SrAg2HfF8 (strontium silver hafnium fluoride) (#47) | DFT-HSE06 | calculated band gap: 4.5 eV
Li2TlCrBr6 (lithium thallium chromium bromide) (#146) | r2SCAN+U+rVV10 | absolute local spin moment on Cr including SOC: 2.93 Bohr magnetons | total spin moment M_spin with spin–orbit coupling (SOC): 3.00 μB per formula unit